First-principles data

At the r2SCAN+rVV10 level, RbHPo (space group Amm2) shows an interband ε2 (0.5 eV) of 0.00, an interband ε2 (0.75 eV) of 0.01, an interband ε2 (1 eV) of 0.09, an interband ε2 (1.25 eV) of 0.10, an interband ε2 (1.5 eV) of 0.07 and an interband ε2 (2 eV) of 0.04. At the r2SCAN meta-GGA level, LaIrPtAl5 (space group Imm2) shows a permittivity at 633 nm (ε1) of -2.3 and a permittivity at 633 nm (ε2) of 19. At the HSEsol level, BiSbTe (space group P3m1) shows an energy of formation of -0.13 eV/atom. According to r2SCAN meta-GGA, amorphous Al13Mo61Ti26 alloy (remark: a learned potential made the glass; some cells are partly ordered) has a density of 7.67 g/cm³. According to r2SCAN meta-GGA, the (001) surface plane of Cu2(PO4)F (space group C2/c) (outermost layer half a layer of Cu, subsurface OF, 2 O, Cu, O, P, P, O, Cu, 2 O, OF, 2 Cu and OF) has a moment within spheres of topmost atoms (Cu) of 0.64 μB. At the r2SCAN meta-GGA level, L12 NiPt3 (space group Pm-3m) shows a mean linear thermal expansion (1000 K) of 12.3 ppm/K and a mean linear thermal expansion (1300 K) of 12.5 ppm/K. According to r2SCAN+rVV10, P42/mnm V8N(100) on Im-3 IrAs3(100) has a shortest distance across of 2.40 Å. At the r2SCAN meta-GGA level, Ra2ScNbO6 (space group Fm-3m) shows a mean Bader basin volume (Ra) of 24.0 Å³, a mean Bader basin volume (Sc) of 8.5 Å³, a mean Bader basin volume (Nb) of 8.9 Å³ and a mean Bader basin volume (O) of 13.2 Å³. According to r2SCAN meta-GGA, Mn3FeS6 (space group R-3) has a net moment of 0.70 μB/atom. According to r2SCAN+rVV10, Cs2PoO3 (space group P-3) has a hole mass (in the ab plane) of 4.8 m_e and a hole mass (along c) of 2.3 m_e. At the r2SCAN+SOC level, Mn2AsPSe8 (space group P-1) (remark: doubtful: it includes the strain energy of another functional's geometry) shows an energy of mixing from MnAsSe4 and MnPSe4 in the C2/m structure of 1.327 meV/atom. At the r2SCAN+rVV10 level, the (010) surface plane of Cu2SnSe2S (space group Cmc21) shows a work function of 5.12 eV. At the r2SCAN+rVV10 level, K2Tb2US6 (space group C2/m) shows an energy of formation of -2.07 eV/atom. At the r2SCAN meta-GGA level, TiCo4Zn (space group F-43m) shows a log moment slope with log volume of 1.12 and a hydrostatic bulk modulus of 170 GPa. At the r2SCAN+U shifted to the HSE06 gap level, Fe2AlO4 (space group P4122) shows a refractive index at long wavelengths of 2.04, an electronic permittivity of 4.14, a refractive index at 589 nm of 2.12, a birefringence at long wavelengths of 0.012, a birefringence at 589 nm of 0.013 and an onset of direct absorption at 1 per μm of 3.09 eV. According to WC, Hf2InTe4 (space group P2/m) has a density of states within about 0.2 eV of the Fermi level of 0.410 states/eV per atom. According to r2SCAN meta-GGA, CaMg3(CO3)4 (space group R32) has an elastic constant (C11) of 231 GPa, an elastic constant (C12) of 99.2 GPa, an elastic constant (C13) of 60.7 GPa, an elastic constant (C33) of 137 GPa, an elastic constant (C44) of 38.4 GPa and an elastic constant (C14) of 23.4 GPa. At the r2SCAN meta-GGA level, the Mössbauer signal from 119Sn nuclei in BaInSn (space group Imm2) shows an isomer shift against CaSnO3 or SnO2 (Sn) of 1.93 mm/s, a quadrupole splitting (Sn) of 1.34 mm/s, a field gradient Vzz (Sn) of -16.1 ×10²¹ V/m² and a field gradient's asymmetry (Sn) of 0.20. At the r2SCAN meta-GGA level, Sc2Ag8Zn (space group C2/m) shows a unscreened plasma energy of free electrons of 4.46 eV, a least unscreened plasma energy over polarisations of 4.11 eV, a lowest plasmon of 9.27 eV, a plasmonic quality −ε1/ε2 at 633 nm of 0.23, a sunlight absorbed by an opaque piece of 39 % and a daylight through a 10 nm film of 31 %. According to r2SCAN meta-GGA, YAsP4 (space group P21/m) (at T = 600 K) has a lattice thermal conductivity within one 100 nm grain (a) of 2.1 W/(m K), a lattice thermal conductivity within one 100 nm grain (b) of 3.0 W/(m K) and a lattice thermal conductivity within one 100 nm grain (c) of 2.9 W/(m K). At the r2SCAN+rVV10 with dielectric-dependent hybrid r2SCAN band edges level, I-42d ZnSnAs2(100) on F-43m CdS(100), fit 2 (remark: not checked against measurements) shows a valence offset (film less substrate) of 1.46 eV and a conduction offset (film less substrate) of -0.52 eV. According to r2SCAN meta-GGA, Ca2LaPtO6 (space group P21/c) has a resistivity times mean free path along worst axis of 191 ×10⁻¹⁶ Ω m² and a spin polarisation of current of -100 %. According to r2SCAN meta-GGA, TaCoRuZn (space group F-43m) has a bulk modulus of 219 GPa. According to r2SCAN+SOC, conduction-band electrons in Ba3Mg2Sb4 (space group C2/m) (remark: The undoped crystal's own electrons and holes change the coefficient by 10 μV/K or more up to 10²⁰ per cm³ at 300 K, up to 10²⁰ at 600 K and up to 10²⁰ at 900 K, and the second set's often at heavier doping and lower temperature too. Those values hang on the overlap, and on giving electrons and holes the same relaxation time. r2SCAN can close a real gap. HSE06 gives these bands no gap) has a Seebeck coefficient at 300 K (doping 1e+18 per cm³) of -16 μV/K, a Seebeck coefficient at 300 K (doping 1e+19 per cm³) of -20 μV/K, a Seebeck coefficient at 300 K (doping 1e+20 per cm³) of -51 μV/K and a Seebeck coefficient at 300 K (doping 1e+21 per cm³) of -11 μV/K. According to r2SCAN meta-GGA, the (10-10) surface plane of wurtzite BP (space group P63mc) (outermost layer BP, subsurface BP, from the bulk band edges) has a surface ionization energy of 4.91 eV. At the PET-OMat-S (machine-learned potential) level, W2MnPd9 (space group P4/mmm) shows a bulk modulus of 184 GPa. According to r2SCAN+rVV10, MgGaTe3 (space group P21/m) has a calculated band gap with spin-orbit coupling of 0.00 eV. At the r2SCAN meta-GGA level, MnAmSe3 (space group Cmcm) shows a plasma frequency of 1.68 eV, a rms Fermi velocity of 1.81 ×10⁵ m/s, a resistivity times mean free path of 34.9 ×10⁻¹⁶ Ω m², a lowest plasma frequency of 1.57 eV, a highest plasma frequency of 1.76 eV and a resistivity times mean free path along best axis of 31.8 ×10⁻¹⁶ Ω m². At the r2SCAN+SOC level, conduction-band electrons in AgBiOS (space group P4/nmm) (remark: The undoped crystal's own electrons and holes change the coefficient by 10 μV/K or more up to 10¹⁸ per cm³ at 900 K, and the second set's often at heavier doping and lower temperature too. Those values hang on the gap, and on giving electrons and holes the same relaxation time. r2SCAN usually makes a gap too narrow. HSE06 gives these bands a gap of 1.12 eV) shows a Seebeck coefficient at 300 K (doping 1e+18 per cm³) of -330 μV/K, a Seebeck coefficient at 300 K (doping 1e+19 per cm³) of -151 μV/K and a Seebeck coefficient at 300 K (doping 1e+20 per cm³) of -55 μV/K. At the r2SCAN+U level, Cs2LiTi3F12 (space group R-3m) shows a nearest neighbours (Ti–F) of 1.89 Å, a nearest neighbours (Li–F) of 2.03 Å and a nearest neighbours (Cs–F) of 3.19 Å. According to HSE06 hybrid DFT, HfZrTi2Ni4Ge4 (space group Pm) has a calculated band gap of 0.80 eV. At the DFT (PBEsol) level, La2Pt3Zn3 (space group Amm2) shows a density of states within about 0.2 eV of the Fermi level of 0.576 states/eV per atom.